DFT results

Crystal & Space group & Case & Method & Remark & Result \\
\hline
C4MoSc2V & P-6m2 & - & r2SCAN & the magnetic order is undecided & maximum local magnetic moment 0.06 μB; volume magnetization μ0M 0.01 T; magnitude of the spin polarisation P at the Fermi energy 7 %; energy of the lowest non-ferromagnetic order relative to the ferromagnetic state -1 meV per magnetic atom \\
S3SeZn4 & P-43m & Se 3d core-level photoemission, reference: 2H-NbSe2, in space group 194 & r2SCAN & - & EB referred to the valence-band maximum (VBM) 53.26 eV; binding energy shift ΔEB 0.16 eV; initial-state BE shift -0.75 eV; final-state part of the XPS binding energy shift 0.91 eV \\
ZrTeS4 & Pmn21 & - & r²SCAN+rVV10 & - & average electron effective mass 0.54 m0 \\
Cd2SnBr6 & C2/m & - & r²SCAN+rVV10 & - & energy above the ground-state hull 26 meV/atom; energy of cohesion 2.62 eV atom⁻¹; ρ 4.97 g/cm³; SOC-corrected formation energy -0.943 eV atom⁻¹ \\
tetragonal ZrH2(101) on a tetragonal CuPN2(100) substrate & - & - & r²SCAN+rVV10 & - & shortest distance across the interface 1.61 Å \\
hexagonal PdTe(10-10) contact on monoclinic Ga2O3(100) & - & - & r²SCAN+rVV10 with HSE06 band edges & this method failed a lab check: a barrier's change between two metals on one substrate & n-type SBH 1.36 eV; p-type SBH 2.81 eV \\
Ag2CdSiSe2S2 & Fmm2 & - & r2SCAN & signs depend on the cell's orientation & SHG coefficient d32 16.8 pm/V; SHG coefficient d31 -7.84 pm/V; SHG coefficient d33 2.34 pm/V \\
BaTa3Zn5 & Cmce & - & r2SCAN & - & calculated bandgap energy 0.00 eV \\
AsSc4Te3 & I4/mmm & - & HSEsol & - & calculated bandgap energy 0.00 eV \\
tetragonal In(110) on a tetragonal FePd(001) substrate & - & - & r²SCAN+rVV10 & - & work of separation per unit area 2.57 J/m2; shortest distance across the interface 2.67 Å; contact potential difference Φ(film) − Φ(substrate) -0.608 eV \\
SrPdGa & P-6m2 & - & r2SCAN & - & Sr-site Vzz -3.79 ×10²¹ V/m²; (Vxx − Vyy)/Vzz at the Sr site 0.00; magnitude of the Sr quadrupole coupling constant 28.0 MHz; Sr NQR frequency ν_NQR (highest line) 4.66 MHz; Pd-site Vzz 5.37 ×10²¹ V/m²; (Vxx − Vyy)/Vzz at the Pd site 0.00 \\
F5Fr4Tl & I4 & - & HSE06 & - & calculated bandgap energy 5.64 eV \\
CoCr2Ir & I4/mmm & - & r2SCAN & - & 3d-projected electron count per Cr site in the occupied bands 5.0; Cr 3d-band center vs. EF (occupied states) -2.02 eV; 3d-projected electron count per Co site in the occupied bands 7.7; Co 3d-band center vs. EF (occupied states) -2.42 eV; 5d-projected electron count per Ir site in the occupied bands 8.0; Ir 5d-band center vs. EF (occupied states) -3.36 eV \\
Hf3Te2 & I4/mmm & - & r²SCAN+D4 & - & exfoliation energy normalised by in-plane area 20.4 meV/Å^2 \\
Tl4Cu9O8 & C2/m & - & r²SCAN+U+rVV10 & - & atomic volume 15.4 Å^3/atom \\
CdFe2Y3 & P4/mmm & - & r2SCAN & doubtful: it relaxed to a cell whose proportions differ from the given one's by over 8% & lowest q = 0 optical phonon frequency ν_opt (minus sign if imaginary) 54.32 cm-1 \\
CoNi3Sn2 & P-3m1 & ε_biax = -3.6% in the (0001) plane & r²SCAN+rVV10 & - & DOS within ~0.2 eV of EF 0.629 states/eV per atom \\
fergusonite NbNdO4 & - & (11-1) slab, outermost layer O, subsurface Nd, from the bulk band edges & r2SCAN & 4f levels left out & surface IP 5.61 eV \\
SrCu3Zn2 & Cmcm & - & r2SCAN & - & single-crystal elastic constant C44 38.9 GPa; single-crystal elastic constant C55 26.2 GPa; single-crystal elastic constant C66 19.1 GPa \\
InSSc2 & R3m & - & r2SCAN & - & plasma energy ħω_p 3.5 eV; RMS Fermi speed 0.46 ×10⁶ m/s; electron–phonon coupling-weighted log-average phonon energy ħω_log 13 meV; λ-weighted rms phonon frequency √⟨ω²⟩ 20 meV; Eliashberg function moment 2∫ω α²F(ω) dω 120 meV²; phonon energy ħω where cumulative λ(ω) reaches λ/2 14 meV \\
ClSc & R-3m & - & r²SCAN+rVV10 & - & energy width ΔE of the hyperbolic window 0.19 eV; average interband contribution to Im(ε) in the 800–2500 nm range 4.4 \\
Au2Ba3P4Zn2 & P-3m1 & Ag-for-Zn substitution, 1 in every 8 substituted & PBEsol & - & substitutional energy 0.28 eV \\
SrAg2Te2 & P-3m1 & - & r²SCAN with spin–orbit coupling & - & Seebeck coefficient S of the undoped material at 600 K -582 μV/K; Seebeck coefficient S of the undoped material at 900 K -371 μV/K \\
PuH2Cl & R-3m & - & r²SCAN+rVV10 & - & energy above the ground-state hull 0.0 meV/atom; energy of cohesion 3.67 eV atom⁻¹; ρ 7.61 g/cm³; SOC-corrected formation energy -1.232 eV atom⁻¹ \\
cubic GeTe(100) on a tetragonal Cu2HgSiTe4(001) substrate & - & - & r²SCAN+rVV10 & - & work of separation per unit area 0.51 J/m2; shortest distance across the interface 2.53 Å; dipole potential step across the interface -0.05 eV \\
Ba2AlSnAs & P21/m & - & GAM & - & atomic volume 38.4 Å^3/atom \\
Ga2MgZn3 & Immm & - & r2SCAN & - & formation energy -0.05 eV atom⁻¹ \\
N3Sc4Zn & P6_3/mmc & (10-11) slab & r2SCAN & - & surface energy 1.49 J/m2 \\
LiAuIn2Se4 & I-42m & - & r²SCAN+rVV10 shifted to the HSE06 gap & - & refractive index perpendicular to the c axis at 589 nm 2.85; refractive index along the c axis at 589 nm 3.05 \\
Ni2PtSe4 & Fd-3m & - & r2SCAN & - & ε2^inter(0.5 eV) 59; ε2^inter(0.75 eV) 48; ε2^inter(1 eV) 36; ε2^inter(1.25 eV) 30; ε2^inter(1.5 eV) 26; ε2^inter(2 eV) 18 \\
As3O9Y & Cc & conduction-band electrons & HSE06 with spin–orbit coupling & - & thermoelectric power at 600 K and a carrier density of 1e+18 cm⁻³ -520 μV/K; thermoelectric power at 600 K and a carrier density of 1e+19 cm⁻³ -323 μV/K; thermoelectric power at 600 K and a carrier density of 1e+20 cm⁻³ -144 μV/K \\
BaH4Mg & Cmcm & - & r2SCAN & - & closest Mg–H contact distance 1.87 Å; closest Ba–H contact distance 2.65 Å \\